Mg3Si4O10(OH)2 [P-1] by r²SCAN+rVV10 => unit-cell volume 221.8 Å³, number of formula units Z 1
B1 RbH by r²SCAN+rVV10 => volume of the conventional unit cell (Z = 4) 210.4 Å³, volume per atom 26.30 Å³